orthorhombic BaSeCl [Immm]
functional: SevenNet-0 (machine-learned potential)
min. optical phonon freq. at Γ (imag. as negative): 41.16 cm^-1

monoclinic CsCaPO₄ (cesium calcium orthophosphate) [P2₁/m]
functional: r²SCAN+SOC
VB spin splitting: 0.00 meV
VB spin-splitting coefficient α: 0.00 eV Å
spin splitting of the conduction band: 0.00 meV
conduction-band spin-splitting coefficient α: 0.00 eV Å

wurtzite ZnO [P63mc]
functional: r2SCAN
average linear thermal expansion coefficient at room temperature: 3.8 ×10⁻⁶ K⁻¹
mean αL (300–1000 K): 5.4 ×10⁻⁶ K⁻¹
αL (full QHA, 300 K): 3.9 ×10⁻⁶ K⁻¹
average Gruneisen parameter at room temperature: 0.60
thermal pressure coefficient γV at room temperature: 1.7 MPa/K
zero-point volume expansion: 0.70 % of volume
lab value: linear thermal expansion coefficient = 3 10⁻⁶/K (ceramic, 298 K, 0.5% porosity), Grüneisen parameter = 0.64 (298 K)

orthorhombic ZnPd₂ [Pnma], Vac(Pd) (q = 0) defect, site 4c at 0.04 0.25 0.22, Pd-rich
functional: r2SCAN
defect formation enthalpy ΔHf: 1.3 eV

B20 manganese silicide(100) slab, MnSi-terminated, with MnSi beneath
functional: r2SCAN
vertical relaxation of surface silicon (negative towards the centre of the slab): -0.03 Å
vertical relaxation of surface manganese (negative towards the centre of the slab): -0.04 Å

tetragonal Hf₄LuN₅ [I4/m]
functional: r2SCAN
net magnetization: 0.0 μB/atom

orthorhombic Mn₂MoC [C222₁], double counting: fixed, bands: r2scan, kelvin: 600
functional: r²SCAN+DMFT at 600 K with a fixed double counting, paramagnetic
DMFT gap in the paramagnetic phase: 0.0 eV
largest long-lived local moment of the paramagnet along a single axis from dynamical mean-field theory: 1.34 μ_B
largest instantaneous local magnetic moment along one axis from DMFT: 2.39 μ_B

silicon(111)–VPd₂ interface
functional: r2SCAN
interfacial energy per unit area (γ_int): -1.46 J/m²

monoclinic C₁₀H₈N₂S₂ [P2₁/c]
functional: HSE06+D3
remark: doubtful
CBM effective mass: 1.79 mₑ

tetragonal AlZn₄Ca₅ [P4/mmm]
functional: r2SCAN
average QTAIM atomic volume of Ca: 15.4 Å^3
average QTAIM atomic volume of Zn: 33.3 Å^3
average QTAIM atomic volume of Al: 36.4 Å^3

tetragonal Al₄CoY₂Si₂ [I4/mmm]
functional: r2SCAN
aluminum electric field gradient (Vzz): 3.73 ×10²¹ V/m²
EFG asymmetry (Al): 0.84
magnitude of e²qQ/h at the Al site: 13.2 MHz
highest Al NQR frequency: 3.59 MHz
silicon electric field gradient (Vzz): 0.17 ×10²¹ V/m²
EFG asymmetry (Si): 0.00

monoclinic Mo₃Dy₂Si₄ [P2₁/c]
functional: r2SCAN
modulus of rigidity: 106 GPa
tensile modulus: 262 GPa
Poisson's ratio ν: 0.24
ρ: 8.02 g/cm^3
bulk modulus (K): 166 GPa
A^U: 0.08